[DFT-PBEsol] rhombohedral LiAgC2N2 (R-3m): unit-cell volume (hexagonal axes) = 248.9 Å³, number of formula units Z = 3, volume per atom = 13.83 Å³
[MS-PBEl] hexagonal NbAu2 (P6/mmm): unit-cell volume = 50.59 Å³, number of atoms in the cell = 3
[DFT-PBEsol] cubic Sc4Zr4Pt7Cu (P-43m): unit-cell volume = 282.6 Å³, number of formula units Z = 1, volume per atom = 17.66 Å³
[DFT (r2SCAN)] triclinic Au4Ge2Bi3 (P-1): unit-cell volume = 206.1 Å³, number of atoms in the cell = 9, volume per atom = 22.90 Å³
[MS0] orthorhombic PbSn (Pmma): unit-cell volume (4 atoms) = 151.3 Å³, volume per atom = 37.82 Å³
[DFT (r2SCAN)] tetragonal YMnPdSi2 (I-4m2): unit-cell volume (Z = 2) = 160.3 Å³
[DFT-PBEsol] monoclinic AgCa2Br5 (C2/c): unit-cell volume = 850.7 Å³, number of atoms in the cell = 32, volume per atom = 26.59 Å³
[PBE+D3(BJ)] trigonal Sn2SSe3 (P3m1): unit-cell volume = 142.3 Å³, number of formula units Z = 1
[PET-OMat-S (machine-learned potential)] trigonal CdZnSSe (P3m1): unit-cell volume (4 atoms) = 99.40 Å³, volume per atom = 24.85 Å³
[DFT (r2SCAN)] hexagonal Zr6PdTe2 (P-62m): unit-cell volume = 197.1 Å³, number of atoms in the cell = 9, volume per atom = 21.90 Å³
[r²SCAN+rVV10] trigonal Ir2CoPdSi2 (P3m1): unit-cell volume (12 atoms) = 156.5 Å³
[DFT (LDA)] Bi2Sb2S3Te3 (Cm): unit-cell volume = 553.5 Å³, number of atoms in the cell = 20